Calculated properties

At the PET-MAD-S 1.6 (machine-learned potential) level, ScZr2Zn3 (No. 123) shows a volume of the conventional unit cell of 110.5 Å³ and a number of formula units Z of 1.
At the DFT (r2SCAN) level, Al3BO6 (No. 8) shows a cell volume (60 atoms) of 630.0 Å³ and a volume per atom of 10.50 Å³.
At the hybrid DFT (HSE06) level, Sr2La2O5 (No. 64) shows a unit cell volume of 571.3 Å³, a number of formula units Z of 4 and a volume per atom of 15.87 Å³.
According to DFT (r2SCAN), Sr4CoFeN4 (No. 11) has a conventional cell volume (60 atoms) of 1141 Å³.
At the DFT (r2SCAN) level, Sr2SnSe3 (No. 164) shows a unit cell volume of 180.1 Å³ and a number of atoms in the cell of 6.
According to SevenNet-l3i5 (machine-learned potential), VCoSi (No. 166) has a cell volume V (hexagonal axes) of 243.5 Å³, a number of formula units Z of 6 and a volume per atom of 13.53 Å³.
At the DFT (r2SCAN) level, YPdAu2 (No. 69) shows a unit cell volume of 300.6 Å³ and a number of formula units Z of 4.
At the r²SCAN+U level, Ni2InAlO5 (P21) shows a unit cell volume of 766.1 Å³ and a number of atoms in the cell of 72.
At the DFT (r2SCAN) level, K2AuBi (No. 216) shows a conventional cell volume of 460.3 Å³, a number of atoms in the cell of 16 and a volume per atom of 28.77 Å³.
At the DFT (r2SCAN) level, Fe6NiP4 (P-6m2) shows a unit cell volume (11 atoms) of 125.4 Å³.
According to DFT (PBEsol), TaP (No. 187) has a unit cell volume of 30.94 Å³ and a number of formula units Z of 1.
At the DFT (PBEsol) level, CaZnBiH (P3m1) shows a conventional cell volume (4 atoms) of 80.13 Å³.